- RuPt2Au (R-3m): r2SCAN formation energy relative to the convex hull 81 meV/atom, E_coh 5.21 eV atom⁻¹, Fermi-level density of states 1.06 per eV per atom, bare electronic specific heat coefficient γ 9.96 mJ/(mol K²), density ρ 18.58 g/cm3, formation energy per atom including spin-orbit coupling 0.059 eV atom⁻¹